We ran HSE06+D3 on Tl₂PbTe₂ [R3̄m] and found that its calculated Eg^dir is 0.84 eV, its calculated band gap with SOC is 0.05 eV, its mass density is 8.81 g/cm³ and its decomposition energy ΔEd (compound minus competing phases) is 36 meV atom⁻¹.